First-principles data

When TaSiC<sub>2</sub> in P3m1, trigonal is calculated with MACE-MPA-0 (machine-learned potential) (remark: without LO-TO splitting), the top zone-centre optical mode is 593 cm⁻¹.
When antifluorite dicalcium stannide (temperature: 300, doping: 20) is calculated with a relaxation time of 10 fs in r2SCAN with spin-orbit coupling, the maximum n-type power factor at room temperature (τ = 10 fs) is 7.8 μW/(cm K²) and the maximum p-type power factor at room temperature (τ = 10 fs) is 27.4 μW/(cm K²).
We ran r2SCAN on Na5Li4Ta3S12 in P2/c and found that its static dielectric constant is 18.5.
We ran r2SCAN+rVV10 on Ti(SCN)<sub>2</sub>S in P1, triclinic and found that its magnetic moment per atom is 0.00 μ_B/atom.
We ran PBE+D3(BJ) on a neutral Se-site vacancy (site 1 of 2) in ordered In<sub>0.5</sub>Ga<sub>0.5</sub>AlSe<sub>3</sub> in R3, rhombohedral (30-atom cell, chemical potentials of the pure elements) (remark: doubtful: it includes the strain energy of another functional's geometry) and found that its defect formation enthalpy ΔH<sub>f</sub> is 2.05 eV.
When Dy<sub>5</sub>Tl<sub>4</sub> in Cmce, orthorhombic is calculated with PBE, the ΔE<sub>f</sub> is -0.32 eV per atom.
We ran r2SCAN on hexagonal close-packed potassium and found that its ρλ figure of merit for basal-plane transport is 22.89 10⁻¹⁶ Ω m² and its out-of-plane (c-axis) ρλ product is 22.91 10⁻¹⁶ Ω m².
When a H interstitial in rubidium germanium iodide in Pna2<sub>1</sub>, orthorhombic is calculated with r2SCAN+rVV10, against HSE06's band edges, the H<sub>i</sub> acceptor level above the VBM is 0.70 eV and the ionization energy of the deepest defect level, measured from the nearer band edge is 0.70 eV.
We ran r2SCAN on GdMo<sub>6</sub>S<sub>8</sub> in R-3, rhombohedral and found that its density is 5.98 g cm⁻³, its energy above the lowest-energy combination of other phases is -39 meV per atom, its cohesive energy is 5.16 eV per atom and its electronic DOS g(E<sub>F</sub>) is 0.39 per eV per atom.
We ran PBE on Cs2AgVS4 in Fddd and found that its theoretical VBM–CBM gap is 1.39 eV.
When (SCl<sub>2</sub>)(POCl<sub>3</sub>) in P1, triclinic is calculated with r2SCAN+D4, the density is 2.06 g cm⁻³ and the energy above the lowest-energy combination of other phases is 42 meV per atom.
We ran HSE06+D3 on thorium nitride bromide in P4/nmm, tetragonal and found that its magnetic moment per atom is 0.00 μ_B/atom.
When Ta<sub>2</sub>Mn<sub>2</sub>Fe in I4/mmm, tetragonal is calculated with r2SCAN, the cell volume per atom is 15.0 A^3/atom.
When YSc5N6 in C2/m is calculated with LDA, the shortest interatomic distance is 2.183 angstrom.
When Na<sub>2</sub>FeO<sub>3</sub> in C2/m, monoclinic is calculated with r2SCAN+U, the density is 3.84 g cm⁻³.
When Ba2ZrSnO6 in Fm-3m is calculated with r2SCAN, the cell volume per atom is 14.5 A^3/atom.
We ran r2SCAN on WMnFe in Imma, orthorhombic and found that its density is 12.90 g cm⁻³, its cohesive energy is 5.13 eV per atom and its electronic DOS g(E<sub>F</sub>) is 0.803 per eV per atom.
We ran PBE on ordered InP<sub>0.5</sub>As<sub>0.5</sub> in P-4m2, tetragonal (-3% (001) biaxial strain) and found that its lowest optical phonon frequency at Γ (imaginary shown as negative) is 53.62 cm⁻¹.
We ran r2SCAN with the coupling to phonons on La<sub>2</sub>Au<sub>2</sub>Cd in P4/mbm, tetragonal and found that its electronic heat capacity coefficient γ<sub>el</sub> (r2SCAN functional) is 15.00 mJ/(mol K²).
We ran r2SCAN+rVV10 on HgB<sub>2</sub>O<sub>3</sub>F<sub>2</sub> in Cm, monoclinic and found that its density is 6.26 g cm⁻³ and its cohesive energy is 5.20 eV per atom.
When LaB3O6 in C2/c is calculated with PBE0, the bandgap calculated with the PBE0 hybrid functional is 8.17 eV.
When erbium orthovanadate in I4<sub>1</sub>/amd, tetragonal is calculated with r2SCAN, the density is 6.04 g cm⁻³ and the energy above the lowest-energy combination of other phases is -160 meV per atom.
When germanium carbide in R-3m, rhombohedral is calculated with GFN1-xTB (tight binding), the cell volume per atom is 12.9 A^3/atom.
We ran r2SCAN on NaF<sub>3</sub> in R-3m, rhombohedral and found that its ΔE<sub>f</sub> is -1.46 eV per atom.